At the r2SCAN+rVV10 level, C16H30NiO6 (space group P-1) shows a shortest H–O distance of 0.99 angstrom, a shortest H–C distance of 1.09 angstrom, a shortest C–O distance of 1.27 angstrom, a shortest C–C bond length of 1.41 angstrom and a shortest Ni–O distance of 1.99 angstrom. According to DFT-r2SCAN, NaTl3Cu4Te2O12 (space group No. 12) has a density-of-states mass of conduction electrons of 2.4 mₑ, an effective density of states for electrons at room temperature of 9.4e+19 per cm³, a ΔE to next CB (same spin) of 0.17 eV, a hole effective mass mp* of 16 mₑ, a mdh* of 9.7 mₑ and a valence band effective density of states Nv at room temperature of 7.6e+20 per cm³. At the DFT-r2SCAN level, Ti6In2N (space group No. 139) shows a shortest Ti–N distance of 2.12 angstrom and a shortest Ti–In distance of 2.91 angstrom. According to DFT-r2SCAN, pyrite-type RuS2 has an εs of 17.5. According to r2SCAN+rVV10, Cu2HgGeTe2Se2 (space group No. 5) (calculated at 300 K) has a median free path ℓ of the phonons that carry heat of 51 nm, a κ-weighted median phonon speed of 1.7 km/s and a median lifetime of heat-carrying phonons of 32 ps. According to DFT-HSE06, Cd2SnSeS3 (space group No. 1) has a hole effective mass (harmonic mean over directions) of 0.467 mₑ and a ΔE_mix vs. I-4 Cd2SnSe4 and I-4 Cd2SnS4 of 1.622 meV per atom. According to DFT-r2SCAN, LuRu (space group No. 221) has a plasma frequency of 7.40 eV, a root-mean-square Fermi velocity of 7.06 ×10⁵ m/s and a ρλ of 6.98 ×10⁻¹⁶ Ω m². According to DFT-r2SCAN, cubic perovskite BaRuO3 (space group Pm-3m) has an incompressibility of 176 GPa. According to DFT-r2SCAN, Sr2LaBiO6 (space group C2/m) has an electric field gradient Vzz at Sr of -5.53 ×10²¹ V/m², an electric field gradient asymmetry η at the strontium nucleus of 0.72, an abs(CQ) for Sr of 40.8 MHz, a maximum strontium nuclear quadrupole resonance (NQR) frequency of 6.50 MHz, an electric field gradient Vzz at La of -7.65 ×10²¹ V/m² and an electric field gradient asymmetry η at the lanthanum nucleus of 0.16. According to DFT-r2SCAN, SrB12H12 (space group No. 159) has an average on-site IFC (Sr) of 62 N/m, an average on-site IFC (B) of 447 N/m and an average on-site IFC (H) of 152 N/m. At the r2SCAN+U+rVV10 level, CdCl2-type MnCl2 shows a theoretical Eg of 3.92 eV. According to r2SCAN with HSE06's shift, amorphous Ta56Bi27Ti12Ge5 oxide (remark: a learned potential made the glass) has a theoretical E_Tauc of 4.17 eV and a n at 633 nm of 2.203. At the DFT-r2SCAN level, Zn6Mn5Ge3N14 (space group No. 143) shows an incompressibility of 170 GPa. According to r2SCANh, Ba4SrO5 (space group No. 166) has a total magnetic moment per atom of 0.00 Bohr magnetons per atom. At the r2SCAN+rVV10 level, RbTaI6 (space group F-43m) shows a theoretical smallest direct band-gap energy Eg,dir of 1.05 eV and a theoretical band-gap energy (incl. SOC) of 0.84 eV. According to r2SCAN+rVV10, the Heusler Co2MnGe(100)/tetragonal PrOCl(001) interface has a minimum atom–atom distance between film and substrate of 2.43 angstrom and a dipole-induced potential shift at the interface of -0.0741 eV. According to DFT-HSE06, CaNiSi2 (space group No. 194) has a theoretical Eg of 0.00 eV. According to DFT-r2SCAN, SrPd3Ge (space group No. 74) has a bare intraband plasma frequency ħω_p of 3.92 eV, a smallest principal Drude plasma energy ħω_p of 3.68 eV, a lowest bulk plasmon energy of 9.57 eV, a solar absorptance of an opaque sample of 46 %, a luminous transmittance T_lum for a 10 nm thin film of 28 % and a width of the hyperbolic region of 0.00 eV. At the DFT-HSE06 level, Ca2PdO3 (space group Immm) shows a theoretical smallest direct band-gap energy Eg,dir of 2.35 eV and a theoretical band-gap energy (incl. SOC) of 2.00 eV. At the r2SCAN+rVV10 level, La4As2N2Se (space group No. 12) shows an onset of interband transitions of 0.59 eV, a solar absorptance of an opaque sample of 72 %, a luminous transmittance T_lum for a 10 nm thin film of 59 %, a width of the hyperbolic region of 0.00 eV and an average interband dielectric loss factor ε″ over the 800–2500 nm band of 1.6. According to optB86b-vdW, In2Se (space group No. 166) has a density of electronic states g(E) within roughly 0.4 eV on either side of the Fermi level of 0.332 states/eV per atom. At the DFT-r2SCAN level, the (10-1) surface of Mn3Cu (space group C2/m) shows a surface energy γ of 1.69 J m-2. According to DFT-r2SCAN, CaLaMg4Pt2 (space group No. 38) has a total DOS at the Fermi energy calculated with SOC of 0.58 per eV per atom and an atomisation energy per atom including spin-orbit effects of 3.58 eV per atom. According to DFT-r2SCAN, FePd3Cu2 (space group P4/mmm) has a real part of the dielectric function at 633 nm of -12 and an Im(ε) at 633 nm of 24.